Calculated properties

r2SCAN, averaged at 300 K, over all directions gives alpha-NaFeO2-type SrHfN2 in R-3m an average effective mass of holes of 0.53 m_0.